- Ba2S (P4/nmm): r2SCAN+rVV10 asymmetry parameter η of the S EFG tensor 0.00
- ZrIrSb (F-43m), at 300 K: r2SCAN meta-GGA 50% quantile of the κL-weighted phonon frequency distribution 79 cm⁻¹, 90% quantile of the κL-weighted phonon frequency distribution 152 cm⁻¹
- Pt2Se3 (R-3m): r2SCAN+rVV10 (remark: without LO-TO splitting) highest Γ-point phonon frequency 229 cm⁻¹
- Sc4SnC2S (P-6m2): r2SCAN meta-GGA modulus of rigidity (G) 79.8 GPa, modulus of elasticity 194 GPa, Poisson's coefficient ν 0.21, mass per unit volume 4.37 g cm⁻³, bulk modulus 113 GPa, A^U 0.05
- LaCuHf2N4 (Cmcm), at 600 K: r2SCAN meta-GGA percentage ratio of third-order to harmonic forces under classical thermal sampling 19, percentage of the inverse lifetime of heat-carrying phonons due to four-phonon collisions 17, coherence contribution to lattice thermal conductivity in percent 19
- Bi2CdGeO6 (Pbcn), at 300 K: r2SCAN meta-GGA percentage ratio of third-order to harmonic forces under classical thermal sampling 16, percentage of the inverse lifetime of heat-carrying phonons due to four-phonon collisions 16, coherence contribution to lattice thermal conductivity in percent 47
- Ba2Ag2Al (Immm), on the lattice of Sr2Ag2Al: HSE06 hybrid DFT lowest zone-center optical phonon frequency (negative if imaginary) 69.14 cm⁻¹
- TlVHCl6 (P1): r2SCAN+U+rVV10 V-site μ_spin magnitude (incl. SOC) 0.93 Bohr magnetons, spin contribution to the total magnetic moment with SOC 1.00 μB per formula unit
- film of ZnGa2Se4 (001) [I-4] on YN (100) [Fm-3m]: r2SCAN+rVV10 work of separation (WoS) 1.54 J/m², closest atomic contact across the interface 1.93 Å, potential step due to the interface dipole 1.52 eV
- BiCoO3 (R3m): r2SCAN meta-GGA electronic DOS in a window of about ±0.2 eV centered on the Fermi energy 0.621 states/eV per atom, spin polarisation in the vicinity of the Fermi level -62.64 %, maximum atom-resolved spin moment 2.087 Bohr magnetons [expt.: BiCoO3 (tetragonal, P4mm): ordered moment 2.93 μB (for Co, 300 K)]
- MgZrPt2 (111) (Fm-3m), a half-occupied layer of Mg termination above Pt: r2SCAN meta-GGA direction-averaged surface stress (tensile positive) 1.6 N/m
- Mn5ZnGa4 (P4/mmm), +1.6% biaxial strain in the (001) plane: SOGGA11 electronic DOS in a window of about ±0.2 eV centered on the Fermi energy 0.556 states/eV per atom, spin polarisation in the vicinity of the Fermi level -28.74 %, maximum atom-resolved spin moment 2.429 Bohr magnetons
- FeCr2O8(NO2) (C2/m): r2SCAN+U+rVV10 (remark: elastically unstable) C44 -20.5 GPa, C55 30.7 GPa, C66 14.4 GPa, C15 -14.7 GPa, C25 -9.8 GPa, C35 -9.0 GPa
- Cu2PuBr6 (P2_1/c): r2SCAN+U+rVV10 distance to the convex hull 6 meV per atom, mass per unit volume 5.59 g cm⁻³, energy of formation including the spin-orbit interaction -1.125 eV per atom
- Mn4HgS4Te (Cm), on the lattice of Cd4HgS4Te: r2SCAN meta-GGA magnetic moment per atom 2.00 μB/atom
- HfSe5 (Cmcm): r2SCAN+rVV10 electronic DOS at the Fermi energy 0.004 per eV per atom